DFT results

| Formula | Symmetry | Case | Theory | Remark | Electron effective mass [mₑ] |
|---|---|---|---|---|---|
| Na2Mg2RuH8 | Pbam | - | r2SCAN | - | 0.81 |
| NiFeO3 | R3 | - | r²SCAN+U | - | 3.50 |
| Na2InBiI6 | R3 | -0.5% biaxial strain in the (0001) plane | GLLB-SC | - | 0.85 |
| BaTa2As2O11 | R-3m | shear strain of +3% between the [1-100] and [11-20] directions | r2SCAN | - | 0.68 |
| Cu6MnTaSe8 | F-43m | - | r2SCAN | - | 1.80 |
| YVO3 | Imma | - | r²SCAN+U | - | 4.30 |
| BaCd2(AsO4)2 | R-3 | - | r2SCAN | - | 0.36 |
| C17H15IO2S | P-1 | - | r²SCAN+rVV10 | - | 7.30 |
| C24H30N6O6S2 | P-1 | - | r²SCAN+rVV10 | - | 42.00 |
| Tl2BiPuS4 | P2/m | - | r²SCAN+rVV10 | - | 0.35 |
| ScBiO3 | C2/m | - | HSE06 | - | 0.74 |
| CaMgTi4O10 | Amm2 | - | r2SCAN | doubtful | 1.35 |
| Bi2Mo3O12 | C2/c | - | r2SCAN | - | 3.60 |
| Ba2N2Te | C2/c | - | r²SCAN+rVV10 | - | 1.10 |
| Eu2TmTaO6 | C2/m | - | r2SCAN | - | 0.61 |
| K2FeCr2O8·2H2O | P-1 | - | r²SCAN+U | - | 8.10 |